Simulation summary

Mg2La2Li2Si3Ge (space group C2) by DFT (r2SCAN) → unit cell volume 418.5 Å³, number of formula units Z 2, volume per atom 20.92 Å³
Cr4Si3 (chromium silicide) (space group No. 33) by DFT (r2SCAN) → unit cell volume (Z = 8) 686.0 Å³, volume per atom 12.25 Å³